At the DFT-r2SCAN level, monoclinic Ag₂F₈Si (No. 12) shows an electron mass (at 6° from c) of 3.0 m_e, an electron mass (along b) of 5.0 m_e and an electron mass (at 6° from the normal to the bc plane) of 12 m_e.
At the r²SCAN+rVV10 level, monoclinic CH₄FMgNa₃O₇P₂ (No. 11) shows an electron mass (along b) of 0.48 m_e, an electron mass (at 9° from the normal to the bc plane) of 0.56 m_e and an electron mass (at 9° from c) of 0.57 m_e.
According to r²SCAN+rVV10, monoclinic HoK₃Sm₂Te₆ (No. 12) has an electron mass (along b) of 0.41 m_e, an electron mass (along a) of 0.41 m_e and an electron mass (normal to the ab plane) of 0.73 m_e.
At the DFT-r2SCAN level, orthorhombic CaMgO₄Sn (No. 74) shows an electron mass (along b) of 0.31 m_e, an electron mass (along c) of 0.37 m_e and an electron mass (along a) of 0.45 m_e.